First-principles data

At the r2SCAN level, Ba2CuIrO6 [No. 87] shows a sizes of spin moments (with spin-orbit coupling, Cu) of 0.62 μB, a sizes of spin moments (with spin-orbit coupling, Ir) of 1.02 μB and a sizes of spin moments (with spin-orbit coupling, O) of 0.18 μB.

According to r2SCAN, TaCrMn4 [No. 216] has a sizes of spin moments (with spin-orbit coupling, Cr) of 3.20 μB and a sizes of spin moments (with spin-orbit coupling, Mn) of 2.64 μB.

According to r2SCAN, LiGdHgPb [No. 216] has a sizes of spin moments (with spin-orbit coupling, Gd) of 7.12 μB.

At the r2SCAN level, CaCu3Ga2Sb2O12 [Pn-3] shows a sizes of spin moments (with spin-orbit coupling, Cu) of 0.67 μB and a net spin moment (with spin-orbit coupling) of 2.99 μB per formula unit.

According to r²SCAN+U+rVV10, RbTlVI6 [No. 149] has a sizes of spin moments (with spin-orbit coupling, V) of 2.57 μB.

According to r²SCAN+rVV10, Tl4NpTe4 [No. 12] has a sizes of spin moments (with spin-orbit coupling, Np) of 3.14 μB.